First-principles data

Within r2SCAN, La2S6O21 (#2) is found to have an energy above the hull (EAH) of 0.0 meV atom⁻¹, an E_coh of 4.83 eV/atom and a mass density of 3.25 g cm⁻³.

Within r²SCAN+rVV10, PuNaK2Br6 (#14) is found to have an energy above the hull (EAH) of 28 meV atom⁻¹, an E_coh of 3.50 eV/atom, a mass density of 4.18 g cm⁻³ and a formation energy E_f calculated with spin–orbit coupling (SOC) of -1.929 eV/atom.

Within r2SCAN, HgAgF3 (#161) is found to have an energy above the hull (EAH) of 36 meV atom⁻¹, an E_coh of 2.59 eV/atom, a mass density of 8.34 g cm⁻³ and a formation energy E_f calculated with spin–orbit coupling (SOC) of -1.384 eV/atom.

FeLi3K2O4 (#14) was studied in r²SCAN+U, where its energy above the hull (EAH) equals 0.0 meV atom⁻¹ and its mass density equals 2.93 g cm⁻³.

CsLiSnBr6 (P312) was studied in r²SCAN+rVV10, where its energy above the hull (EAH) equals 74 meV atom⁻¹, its E_coh equals 2.90 eV/atom, its mass density equals 3.70 g cm⁻³ and its formation energy E_f calculated with spin–orbit coupling (SOC) equals -1.256 eV/atom.

Within r2SCAN, AgCoLa4 (#11) is found to have an energy above the hull (EAH) of 51 meV atom⁻¹, an E_coh of 3.96 eV/atom and a mass density of 6.74 g cm⁻³.

InCaKSe3 (#63) was studied in r²SCAN+rVV10, where its energy above the hull (EAH) equals 62 meV atom⁻¹, its E_coh equals 3.77 eV/atom and its mass density equals 4.02 g cm⁻³.

Within r2SCAN, Cu3(PO4)2 (P21/c) is found to have an energy above the hull (EAH) of 34 meV atom⁻¹, an E_coh of 4.80 eV/atom and a mass density of 4.61 g cm⁻³.